Computed values

| compound | space group | case | functional | energy separation between spin-up and spin-down conduction band edges from one-shot GW on r2SCAN [eV] | VBM spin splitting from G0W0 with an r2SCAN starting point [eV] |
|---|---|---|---|---|---|
| SrFeIrO6 | P312 | start: r²SCAN | G₀W₀@r²SCAN | 0.00 | 0.00 |